Simulation summary

CaAu11Sn (C2/m) was studied in r2SCAN, where its mean imaginary dielectric constant ε₂ due to interband transitions at wavelengths of 800 to 2500 nm equals 52. Within r2SCAN, Ag2CuSnS4 (I-4) is found to have a mean imaginary dielectric constant ε₂ due to interband transitions at wavelengths of 800 to 2500 nm of 4.9. La2Pd5Cu2 (P4/mmm) was studied in r2SCAN, where its mean imaginary dielectric constant ε₂ due to interband transitions at wavelengths of 800 to 2500 nm equals 28. Y2IrCuC (P4/mmm) was studied in r2SCAN, where its mean imaginary dielectric constant ε₂ due to interband transitions at wavelengths of 800 to 2500 nm equals 23.